Within r2SCAN, Mg2InNbN4 (Pmn21, no. 31) (remark: signs depend on the cell's orientation) is found to have a Pockels coefficient r51 of -1.23 pm/V, a Pockels coefficient r13 of -0.97 pm/V, a Pockels coefficient r23 of -0.77 pm/V, a Pockels coefficient r42 of -0.75 pm/V and a Pockels coefficient r33 of 0.03 pm/V.
Within r²SCAN and r²SCAN+rVV10, defect chalcopyrite HgAl2Te4 (remark: signs depend on the cell's orientation) is found to have a Pockels coefficient r41 of -6.42 pm/V, a Pockels coefficient r63 of -5.43 pm/V, a Pockels coefficient r51 of 0.92 pm/V and a Pockels coefficient r13 of 0.68 pm/V.
Within r²SCAN and r²SCAN+rVV10, KBiP2Se6 (P21) (remark: signs depend on the cell's orientation) is found to have a Pockels coefficient r32 of 0.37 pm/V and a Pockels coefficient r63 of 0.23 pm/V.
defect chalcopyrite CdGa2Te4 was studied in r²SCAN and r²SCAN+rVV10 (remark: signs depend on the cell's orientation), where its Pockels coefficient r41 equals -5.63 pm/V, its Pockels coefficient r63 equals -4.87 pm/V, its Pockels coefficient r51 equals 1.33 pm/V and its Pockels coefficient r13 equals 1.30 pm/V.
Within r2SCAN, GaAlP2 (P-4m2) (remark: signs depend on the cell's orientation) is found to have a Pockels coefficient r13 of 1.17 pm/V and a Pockels coefficient r51 of 1.10 pm/V.
Within r²SCAN and r²SCAN+rVV10, InTe (R3m, no. 160) (remark: signs depend on the cell's orientation) is found to have a Pockels coefficient r22 of -3.54 pm/V, a Pockels coefficient r33 of 0.48 pm/V, a Pockels coefficient r51 of 0.47 pm/V and a Pockels coefficient r13 of 0.35 pm/V.
Within r²SCAN and r²SCAN+rVV10, Au2GeS3 (Cmc21, no. 36) (remark: signs depend on the cell's orientation) is found to have a Pockels coefficient r23 of 1.95 pm/V, a Pockels coefficient r13 of 1.82 pm/V, a Pockels coefficient r42 of 1.79 pm/V, a Pockels coefficient r51 of 1.53 pm/V and a Pockels coefficient r33 of 0.26 pm/V.
GeNb2O6 (Cc, no. 9) was studied in r2SCAN (remark: signs depend on the cell's orientation), where its Pockels coefficient r13 equals 7.62 pm/V, its Pockels coefficient r53 equals 7.38 pm/V, its Pockels coefficient r11 equals 6.23 pm/V, its Pockels coefficient r51 equals 5.56 pm/V, its Pockels coefficient r62 equals 3.52 pm/V and its Pockels coefficient r42 equals 2.29 pm/V.
Within r2SCAN, LaVN3 (P1) (remark: signs depend on the cell's orientation) is found to have a Pockels coefficient r61 of 2.08 pm/V, a Pockels coefficient r42 of 1.95 pm/V, a Pockels coefficient r53 of -1.31 pm/V, a Pockels coefficient r31 of -1.30 pm/V, a Pockels coefficient r12 of 1.20 pm/V and a Pockels coefficient r43 of -1.09 pm/V.
Within r2SCAN, Cd4Al6O12Te (I-43m) (remark: signs depend on the cell's orientation) is found to have a Pockels coefficient r41 of 1.88 pm/V.
ordered ZnGeAs0.5P1.5 (C2, no. 5) was studied in r2SCAN (remark: signs depend on the cell's orientation), where its Pockels coefficient r63 equals 1.81 pm/V and its Pockels coefficient r22 equals 0.07 pm/V.
Li3GaSiO5 (Pna21) was studied in r2SCAN (remark: signs depend on the cell's orientation), where its Pockels coefficient r33 equals 1.64 pm/V, its Pockels coefficient r42 equals -0.55 pm/V, its Pockels coefficient r23 equals -0.36 pm/V, its Pockels coefficient r51 equals -0.27 pm/V and its Pockels coefficient r13 equals -0.13 pm/V.
Ba2YScO5 (Cmc21, no. 36) was studied in r2SCAN (remark: signs depend on the cell's orientation), where its Pockels coefficient r13 equals 1.93 pm/V, its Pockels coefficient r42 equals 1.25 pm/V, its Pockels coefficient r23 equals 1.23 pm/V, its Pockels coefficient r51 equals 1.01 pm/V and its Pockels coefficient r33 equals 0.20 pm/V.
Within r2SCAN, AlPO4 (P21) (remark: signs depend on the cell's orientation) is found to have a Pockels coefficient r41 of 0.04 pm/V.
ordered Hf0.75Zr0.25O2 (I-42m, no. 121) was studied in r2SCAN (remark: signs depend on the cell's orientation), where its Pockels coefficient r41 equals -0.35 pm/V and its Pockels coefficient r63 equals -0.33 pm/V.
ordered Sc0.125Ga0.875N (Cm, no. 8) was studied in r2SCAN (remark: signs depend on the cell's orientation), where its Pockels coefficient r21 equals 0.21 pm/V, its Pockels coefficient r11 equals -0.19 pm/V, its Pockels coefficient r51 equals 0.04 pm/V and its Pockels coefficient r13 equals 0.03 pm/V.
Na2C2O4N8·3H2O (C2, no. 5) was studied in r2SCAN (remark: signs depend on the cell's orientation), where its Pockels coefficient r32 equals -0.97 pm/V and its Pockels coefficient r12 equals 0.54 pm/V.
Within r2SCAN, Lu3Y13O24 (C2, no. 5) (remark: signs depend on the cell's orientation) is found to have a Pockels coefficient r63 of 0.02 pm/V and a Pockels coefficient r52 of -0.01 pm/V.